Calculated properties

r2SCAN predicts that K2ZnCoO4 [Pc] has a volume of the conventional unit cell of 250.2 Å³ and a number of atoms in the cell of 16.
PET-OMAD-S (machine-learned potential) predicts that Al3Cd2Sr [P6/mmm, hexagonal] has a volume of the conventional unit cell of 131.8 Å³ and a number of atoms in the cell of 6.
PBE+U predicts that Re2Co2SrO7 [R32, rhombohedral] has a volume of the conventional unit cell (hexagonal axes, 36 atoms) of 711.0 Å³.
r²SCAN+rVV10 predicts that CaZn3S2Se2 [Amm2] has a volume of the conventional unit cell of 358.0 Å³, a number of formula units Z of 2 and a volume per atom of 22.37 Å³.
r2SCAN predicts that CdMg11La [C2/m, monoclinic] has a volume of the conventional unit cell of 618.0 Å³ and a number of atoms in the cell of 26.
LDA predicts that NiV2 [I4/mmm, tetragonal] has a volume of the conventional unit cell of 71.12 Å³, a number of formula units Z of 2 and a volume per atom of 11.85 Å³.
LDA predicts that CsK3Se6 [Cm] has a volume of the conventional unit cell of 576.6 Å³ and a number of formula units Z of 2.
r2SCAN predicts that Na2O (sodium oxide) [Pn-3m, cubic] has a volume of the conventional unit cell (6 atoms) of 124.0 Å³.
vdW-DF3-opt2 gives SrB6 (strontium hexaboride) [Pm-3m, cubic] a volume of the conventional unit cell of 72.80 Å³ and a number of formula units Z of 1.
r²SCAN+rVV10 gives Al3Ir2 [P-3m1, trigonal] a volume of the conventional unit cell of 76.99 Å³, a number of atoms in the cell of 5 and a volume per atom of 15.40 Å³.
SCAN+rVV10 gives TeS [P63/mmc] a volume of the conventional unit cell (4 atoms) of 89.68 Å³.
r²SCAN+U gives CuMoO4 (copper molybdate) [C2/c, monoclinic] a volume of the conventional unit cell of 325.9 Å³ and a number of atoms in the cell of 24.